Computed values

* triclinic KMnCl3·2H2O (P-1, triclinic): r²SCAN+U energy separation between the spin-up and spin-down valence band maxima 1.11 eV, conduction band edge splitting ΔEc between spin channels 0.36 eV
* GaAl2Si2As3 (P63mc): TASK calculated VBM–CBM gap 1.71 eV
* triclinic C6H34B20N2O2 (P-1, triclinic): r²SCAN+rVV10 electron effective mass me* at 22° to [110] 18 m0, electron effective mass me* at 26° to [1−11] 28 m0
* monoclinic samarium zirconium fluoride SmZrF7 (P21, monoclinic): r²SCAN shifted to the HSE06 gap n(589 nm) at 8° from the a axis 1.48, refractive index n along [010] at λ = 589 nm 1.48, index of refraction at 589 nm almost perpendicular to the ab-plane 1.49